Task: estimate the DFT (LDA) result for Co3Pb2 (No. 166).
Answer: unit-cell volume (hexagonal axes, Z = 6) 467.7 Å³

Q: What does DFT (LDA) give for HfPtSi (No. 216)?
A: The volume of the conventional unit cell is 216.2 Å³ and the number of atoms in the cell is 12.